First-principles data

* MgSb2F8 (C2/m): r²SCAN+D3(BJ) unit cell volume 309.7 Å³, number of formula units Z 2
* Sc$_{2}$C$_{3}$N$_{6}$ (C2/m, No. 12): r²SCAN unit-cell volume 240.6 Å³, number of atoms in the cell 22
* TaSi (Fm-3m): MACE-MPA-0 (machine-learned potential) conventional cell volume (8 atoms) 130.6 Å³
* YHfC4 (Pmmm): PET-OMat-S (machine-learned potential) unit cell volume 62.81 Å³, number of formula units Z 1, volume per atom 10.47 Å³
* Li$_{2}$Ni$_{3}$Si (R$\bar{3}$m, No. 166): PET-OMat-S (machine-learned potential) cell volume V (hexagonal axes, 18 atoms) 222.4 Å³
* GeP$_{2}$N$_{4}$ (Pna2$_{1}$, No. 33): r²SCAN+rVV10 unit cell volume 337.7 Å³, number of formula units Z 4, volume per atom 12.06 Å³
* Zr2TiTaSi8 (P2): PBEsol unit-cell volume (Z = 1) 181.4 Å³, volume per atom 15.12 Å³
* La$_{2}$RhCu$_{3}$Ge$_{4}$ (P$\bar{4}$m2, No. 115): r²SCAN cell volume (Z = 1) 182.6 Å³
* KInSe (Cmcm): HSE06 volume of the unit cell 381.8 Å³, number of formula units Z 4, volume per atom 31.82 Å³
* InTiO$_{3}$ (P$\bar{3}$1m, No. 162): r²SCAN+U volume of the conventional unit cell 156.2 Å³, number of formula units Z 2, volume per atom 15.62 Å³
* CaMgAgLa (Imm2, No. 44): PET-OMAD-S (machine-learned potential) unit-cell volume 221.6 Å³, number of atoms in the cell 8
* rock-salt hafnium carbide: optB88-vdW cell volume (Z = 4) 100.8 Å³
* gadolinium orthogallate (R$\bar{3}$c, No. 167): r²SCAN unit-cell volume (hexagonal axes) 334.5 Å³, number of formula units Z 6, volume per atom 11.15 Å³
* Zr$_{2}$Se (P6$_{3}$/mmc, No. 194): r²SCAN+rVV10 volume of the unit cell (6 atoms) 130.4 Å³, volume per atom 21.73 Å³
* La$_{2}$Ni$_{5}$Si$_{4}$ (Fmmm, No. 69): PBE unit cell volume 704.4 Å³, number of formula units Z 4
* PbMg$_{4}$Te$_{2}$Se$_{3}$ (Cm, No. 8): HSEsol+SOC cell volume V (Z = 2) 605.5 Å³
* Np2Pt3Si4 (Cmcm): r²SCAN unit cell volume 649.8 Å³, number of atoms in the cell 36
* LiBC$_{2}$O$_{6}$ (I$\bar{4}$2d, No. 122): HSE06 unit-cell volume (40 atoms) 406.0 Å³
* Si$_{6}$C$_{6}$H$_{7}$ (Cm, No. 8): r²SCAN volume of the conventional unit cell (76 atoms) 821.6 Å³
* MgSn$_{3}$S$_{2}$Se$_{2}$ (R3m, No. 160): MACE-MPA-0 (machine-learned potential) volume of the unit cell (hexagonal axes) 596.2 Å³, number of atoms in the cell 24, volume per atom 24.84 Å³
* Ga$_{3}$BN$_{4}$ (P$\bar{4}$3m, No. 215): PBEsol cell volume 78.19 Å³, number of formula units Z 1
* D022 VPt$_{3}$: vdW-DF2 unit cell volume (Z = 2) 131.5 Å³
* GeSnC3 (R-3m): rVV10 volume of the unit cell (hexagonal axes) 394.0 Å³, number of formula units Z 6, volume per atom 13.13 Å³
* Fe$_{7}$Co$_{4}$Si$_{5}$ (Amm2, No. 38): PBE cell volume 349.4 Å³, number of atoms in the cell 32, volume per atom 10.92 Å³
* Mn$_{5}$C$_{2}$ (C2/c, No. 15): r²SCAN conventional cell volume (28 atoms) 289.5 Å³
* ScPt$_{2}$Zn$_{2}$ (P4/mmm, No. 123): HSE06 volume of the conventional unit cell (Z = 1) 85.23 Å³, volume per atom 17.05 Å³
* RbHfF5 (P212121): r²SCAN cell volume (28 atoms) 477.4 Å³, volume per atom 17.05 Å³
* Zr$_{4}$Co (I4/mmm, No. 139): r²SCAN conventional cell volume (10 atoms) 205.4 Å³
* AgHg (Pm$\bar{3}$m, No. 221): revPBE unit cell volume 42.72 Å³, number of formula units Z 1
* ScAgZrSe$_{4}$ (Imma, No. 74): PET-OMat-S (machine-learned potential) conventional cell volume 719.0 Å³, number of formula units Z 4, volume per atom 25.68 Å³
* ordered Hf$_{0.5}$Ti$_{0.5}$Si (Pmn2$_{1}$, No. 31): PBEsol volume of the conventional unit cell 124.8 Å³, number of atoms in the cell 8
* InGa$_{2}$Se$_{2}$ (R3m, No. 160): LDA unit cell volume (hexagonal axes, Z = 3) 324.5 Å³